| Formula | Space group | Theory | Result |
|---|---|---|---|
| orthorhombic N2PbS2 | P212121 | r2SCAN+rVV10 | unit cell volume (Z = 4) 392.4 Å³ |
| ScAgS$_{2}$ | R3m, No. 160 | DFT (PBE) | volume of the unit cell (hexagonal axes, 12 atoms) 253.4 Å³; volume per atom 21.12 Å³ |
| ThTe | I4$_{1}$md, No. 109 | r2SCAN meta-GGA | volume of the conventional unit cell 257.6 Å³; number of atoms in the cell 8; volume per atom 32.20 Å³ |
| Al$_{2}$Ge$_{2}$O$_{7}$ | C2/c, No. 15 | MACE-MPA-0 (machine-learned potential) | unit cell volume 523.3 Å³; number of atoms in the cell 44 |